First-principles data

| Crystal | Space group | Theory | Result |
|---|---|---|---|
| Ce₃Sn₅ | Cmcm, #63 | DFT-r2SCAN | unit cell volume 906.2 Å³; number of formula units Z 4 |
| LiBiMgF₆ | P3̄1c, #163 | DFT-r2SCAN | conventional cell volume (18 atoms) 226.8 Å³ |